Calculated properties

Calculations on Hf migration by the interstitial mechanism in SiC (P63mc) (4H, charge 0) with DFT-r2SCAN (remark: The lowest form's or the saddle's largest moves, in the smaller cell and then in HSE06, add up to over 0.8 Å, so HSE06's value is less sure) yield an energy barrier for migration within the (0 0 1) plane of 1.98 eV and an upper bound to the energy barrier for migration in three dimensions of 2.44 eV.